DFT results

## intermetallic Ca₂Ru₂Zn in Immm
DFT-r2SCAN results
mean imaginary dielectric constant ε₂ due to interband transitions at wavelengths of 800 to 2500 nm: 17

## cesium europium manganese oxide (CsEuMnO₃) in Cmcm
r2SCAN+U results
per-atom electron population of the occupied Mn(3d) states: 5.2
band center ε_3d − E_VBM of occupied Mn states: -3.34 eV
per-atom electron population of the occupied O(2p) states: 5.0
band center ε_2p − E_VBM of occupied O states: -3.13 eV

## SrCu2Sb2O4Se2 in I4/mmm
r2SCAN+rVV10 results
magnitude of C_Q(Cu): 16.2 MHz
maximum copper nuclear quadrupole resonance (NQR) frequency: 8.11 MHz
principal EFG component V_zz at the Sb site: -19.4 ×10²¹ V/m²
(V_xx − V_yy)/V_zz at the Sb site: 0.00
magnitude of C_Q(Sb): 254 MHz
maximum antimony nuclear quadrupole resonance (NQR) frequency: 76.3 MHz

## potassium bismuthate in R-3c
DFT-r2SCAN results
heat of formation: -1.23 eV atom⁻¹

## magnesium gold oxide (MgAuO₂) in Cmmm, free carriers (electrons)
r2SCAN + spin-orbit coupling results
remark: The undoped crystal's own electrons and holes change the coefficient by 10 μV/K or more up to 10²¹ per cm³ at 300 K, up to 10²¹ at 600 K and up to 10²¹ at 900 K, and the second set's often at heavier doping and lower temperature too. Those values, of which some even have their sign reversed, hang on the overlap, and on giving electrons and holes the same relaxation time. r2SCAN can close a real gap. HSE06 gives these bands a gap of 0.37 eV
S (900 K, doping 1e+18 cm⁻³): 27 uV/K
S (900 K, doping 1e+19 cm⁻³): 27 uV/K
S (900 K, doping 1e+20 cm⁻³): 22 uV/K
S (900 K, doping 1e+21 cm⁻³): -16 uV/K

## BiZn2IrO8 in Cmmm
DFT-HSE06 results
calculated minimum direct band gap: 0.88 eV
calculated E_g^SOC: 0.42 eV
calculated direct gap E_g,dir with spin-orbit coupling included: 0.88 eV

## Mg2CuGa in Cmcm
DFT-r2SCAN results
hyperbolic window width: 0.00 eV
mean imaginary dielectric constant ε₂ due to interband transitions at wavelengths of 800 to 2500 nm: 47

## C₁₁H₁₅Cl₆NO₃ in P2₁
r2SCAN+rVV10 results
calculated bandgap: 4.03 eV

## CaSc2O4 in Fd-3m
DFT-PBEsol results
elastic stiffness constant C44: 74.93 GPa
ν (Hill average): 0.342
aggregate compressional wave velocity V_P: 7.761 km s⁻¹
polycrystalline shear wave velocity: 3.803 km s⁻¹
elastic Debye temperature θ_D: 539.3 K

## europium cobalt phosphide (Eu₂Co₁₂P₇) in P-6
DFT-r2SCAN results
magnetization M: 1.03 μB/atom

## ErLiSeS in R3m
DFT-r2SCAN results
remark: 4f levels left out
calculated minimum direct band gap: 3.29 eV

## c-zirconium(IV) nitride in I-43d
r2SCAN shifted to the HSE06 gap results
long-wavelength refractive index: 3.18
high-frequency dielectric constant: 10.1
refractive index at 589 nm: 3.45
optical absorption edge at 1 μm⁻¹ (direct transitions only): 2.53 eV
calculated absorption onset energy minus bandgap: 0.97 eV
optical absorption edge at 10 μm⁻¹ (direct transitions only): 3.22 eV
expt.: Zr3N4 (phase not stated): refractive index = 3.2

## VP2O7 in P21/c
r2SCAN+U shifted to the HSE06 gap results
optical absorption edge at 1 μm⁻¹ (direct transitions only): 2.99 eV
calculated absorption onset energy minus bandgap: 0.03 eV
optical absorption edge at 10 μm⁻¹ (direct transitions only): 4.24 eV
absorption coefficient at 589 nm from direct transitions: 0.00 per μm
maximum theoretical PV efficiency for a 0.5-micrometer-thick absorber (direct absorption only): 2.8 %

## scandium titanium nitride (Sc₂Ti₆N) in Fm-3m, +3% [001] uniaxial strain
CHGNet 0.3.0 (machine-learned potential) results
volume per atom: 17.1 A^3/atom

## Al₂GaCuRh₂Hf₃ in Amm2
DFT-r2SCAN results
L*: 79
CIELAB a*: 1
color parameter b*: 1
C*_ab: 1

## AlGa₂N₂Sb in Imm2, in the Ga₂AlN₂As lattice
DFT-HSE06 results
near-Fermi-level density of states (DOS, window half-width ≈ 0.2 eV): 0.156 states/eV per atom

## AgRbH₂Cl₄ in I222
r2SCAN+rVV10 results
calculated minimum direct band gap: 4.01 eV

## C2/m ZnV2O6(001) on I4/mcm TlInSe2(110)
r2SCAN+rVV10 results
work of separation per unit area: 0.386 J/m2
d_min (film–substrate): 2.46 angstrom
dipole-induced potential shift at the interface: 1.83 eV

## Ga₄CdSb₄Se in R3m
HSE06 + spin-orbit coupling results
n_i at 300 K: 9.7e+12 per cm³
n_i at 600 K: 1.2e+16 per cm³
n_i at 900 K: 2.1e+17 per cm³

## RbBSe₃ in P2₁/c
r2SCAN+rVV10 results
remark: without LO-TO splitting
maximum zone-center phonon frequency (no LO-TO splitting): 666 cm⁻¹

## hafnium vanadium nitride (Hf₃VN₄) in Pmmm
r2SCAN+rVV10 results
magnetization M: 0.27 μB/atom

## intermetallic TiAl₅ in C2/m
MS2 results
calculated bandgap: 0.00 eV

## In4SSe in C2/m
DFT-r2SCAN results
remark: without LO-TO splitting
maximum zone-center phonon frequency (no LO-TO splitting): 170 cm⁻¹

## MoPAs in Cmc2₁
DFT-HSE06 results
lowest ω_opt(Γ) (< 0 if imaginary): 152.4 cm⁻¹